Computed values

crystal  symmetry  method  frequency of the lowest Γ-point optical mode [cm⁻¹]
TiNbVO6  Cm  r2SCAN meta-GGA  40
BaRuO₄  #14  r2SCAN meta-GGA  35